At the r²SCAN+rVV10 level, Rb2 S6 Sc2 Sn1 [C2/m, #12] shows a CBM effective mass of 0.72 m_e. At the r²SCAN+rVV10 level, Fr2KAmCl6 [Fm-3m] shows a CBM effective mass of 18.00 m_e. At the r2SCAN level, O6 Pb1 Sn2 Ti1 [P4mm, #99] shows a CBM effective mass of 0.41 m_e. At the LDA level, Al2 As5 In4 P1 [P3m1, #156] (remark: doubtful: the gap is so narrow that the bands may be inverted) shows a CBM effective mass of 0.03 m_e. According to r²SCAN+rVV10, K1 Li1 Se3 Th1 [Cmcm, #63] has a CBM effective mass of 0.86 m_e. At the r2SCAN level, Y(SH)3 [P63/m] shows a CBM effective mass of 0.58 m_e. According to rMGGAC, Ba4PBiO [I4mm] has a CBM effective mass of 0.29 m_e. At the r²SCAN+rVV10 level, Br1 Mo1 Se4 [P-1, #2] shows a CBM effective mass of 0.69 m_e. At the r²SCAN+rVV10 level, Al1 P1 S1 Si1 [P3m1, #156] shows a CBM effective mass of 0.56 m_e. According to PBEsol, HfTiSi2C4 [P3m1] has a CBM effective mass of 0.55 m_e. At the LDA level, Cd1 Pb3 Se2 Te2 [R3m, #160] shows a CBM effective mass of 0.19 m_e. According to r2SCAN, Ca3 O6 W1 [Fm-3m, #225] (remark: doubtful) has a CBM effective mass of 0.90 m_e. According to r2SCAN, Co3 In1 S2 Sn1 [R-3m, #166] has a CBM effective mass of 2.20 m_e. According to revTPSS, Mo1 N4 W1 [P-6m2, #187] (+3% (11-20) biaxial strain) has a CBM effective mass of 0.47 m_e. At the r²SCAN+rVV10 level, Br10 Ni1 Sc6 [P-1, #2] shows a CBM effective mass of 1.10 m_e. According to r²SCAN+U, Ca2MgFe(CO3)4 [P-1] has a CBM effective mass of 5.20 m_e. According to r2SCAN, Al2 As3 In4 Sb3 [P-4m2, #115] (remark: doubtful: the gap is so narrow that the bands may be inverted) has a CBM effective mass of 0.03 m_e. At the r2SCAN level, As1 Ba2 F7 [C2/c, #15] shows a CBM effective mass of 3.20 m_e. At the r²SCAN+rVV10 level, C<sub>12</sub>H<sub>18</sub> [P-1, #2] shows a CBM effective mass of 2.10 m_e. According to r²SCAN+U, Ce1 O6 Sr2 U1 [P2<sub>1</sub>/c, #14] has a CBM effective mass of 2.50 m_e. At the r2SCAN level, Cu1 In1 S4 Y2 [Cmcm, #63] shows a CBM effective mass of 0.66 m_e. According to r2SCAN, Mg1 P1 Rb1 [P4/nmm, #129] has a CBM effective mass of 0.21 m_e. At the r2SCAN level, Ge1 Hg1 K2 Se4 [I-42m, #121] shows a CBM effective mass of 0.45 m_e. At the r²SCAN+rVV10 level, Eu1 I6 Sn2 [R-3m, #166] shows a CBM effective mass of 0.41 m_e. According to r²SCAN+rVV10, Tl2ThBr6 [P21/c] has a CBM effective mass of 8.20 m_e. According to r²SCAN+U, YCrTiO5 [Pbam] has a CBM effective mass of 2.60 m_e. According to r²SCAN+U, Mg1 Mn2 O4 [P2<sub>1</sub>, #4] has a CBM effective mass of 1.70 m_e. At the r2SCAN level, Ga1 O4 V1 [C2/m, #12] shows a CBM effective mass of 2.70 m_e. At the r2SCAN level, F11 Sr1 Te2 [Ibam, #72] shows a CBM effective mass of 19.00 m_e. According to r2SCAN, Ca1 F4 Zn1 [I4<sub>1</sub>/amd, #141] has a CBM effective mass of 0.65 m_e. At the LDA level, Mg4 S5 Zn1 [R3m, #160] (+1.5% [11-20] uniaxial strain, lateral dimensions fixed) shows a CBM effective mass of 0.23 m_e. According to r2SCAN, Cd4 Se1 Te4 Zn1 [R3m, #160] has a CBM effective mass of 0.10 m_e.